crystal  space group  functional  optical reflectivity R at 450 nm [%]  optical reflectivity R at 550 nm [%]  optical reflectivity R at 633 nm [%]  optical reflectivity R at 650 nm [%]
Nb3V8Sn  P3m1  DFT-r2SCAN  58  59  61  61
IrScZr  Pnma, orthorhombic  DFT-r2SCAN  45  44  48  47
Sc2CS  P63/mmc  DFT-r2SCAN  37  39  39  39
Y2MgIn9  P4/mmm  DFT-r2SCAN  75  78  79  79
Cl2H2I  C2/c, monoclinic  r²SCAN+rVV10  10  6  10  19
Ag7Sr3Zn2  R-3m, rhombohedral  DFT-r2SCAN  73  77  77  78
BaLa3Mn4O12  Im-3m, cubic  r²SCAN+U  6  16  23  24
IrPtSi2Zn4  P-6m2, hexagonal  DFT-r2SCAN  45  44  44  44
TiPt2Au  P4/mmm  DFT-r2SCAN  58  58  55  55
InIrTi  C2/m, monoclinic  DFT-r2SCAN  48  50  52  52
rhombohedral CNi3  -  DFT-r2SCAN  43  48  54  56
Al2CuPt9  P4/mmm, tetragonal  DFT-r2SCAN  64  66  62  60
Cu5In2Zn  P4/mmm, tetragonal  DFT-r2SCAN  59  55  47  45
CCaInLa2  P4/mmm, tetragonal  DFT-r2SCAN  46  48  44  43
CoCrN2  I-42d  DFT-r2SCAN  42  43  41  41
AgAl5Sc6  Cmmm, orthorhombic  DFT-r2SCAN  52  56  59  59
AgGe3Te4  Pm, monoclinic  r²SCAN+rVV10  66  62  63  63
wurtzite HgTe  -  r²SCAN+rVV10  41  35  35  35
NiSbSi  P21/c, monoclinic  DFT-r2SCAN  62  59  60  60
BiTi2  I4/mmm, tetragonal  DFT-r2SCAN  55  55  57  57
LaPd2Zn2  C2/m, monoclinic  DFT-r2SCAN  47  51  61  62
Rh3SnSr3  Cmcm, orthorhombic  DFT-r2SCAN  45  53  54  53
Sc2CoZn  Cmcm  DFT-r2SCAN  45  46  41  41
RhSnTi2  P4/mmm, tetragonal  DFT-r2SCAN  43  54  54  54
IrNbNi2  P4/mmm, tetragonal  DFT-r2SCAN  62  68  66  66
Ga4La2MgPd3  P-4m2, tetragonal  DFT-r2SCAN  50  54  60  61
Fe2GaSi  P4/mmm, tetragonal  DFT-r2SCAN  42  51  52  51
C2HoW  Pnma, orthorhombic  DFT-r2SCAN  44  47  48  49
GeLuTi  P4/nmm, tetragonal  DFT-r2SCAN  53  49  43  42
STi2Zr  Pnma, orthorhombic  DFT-r2SCAN  54  54  55  55
C3S6Ta6Y  C2/m, monoclinic  DFT-r2SCAN  31  32  33  34
CoGa4Sr  Pmma, orthorhombic  DFT-r2SCAN  56  56  56  55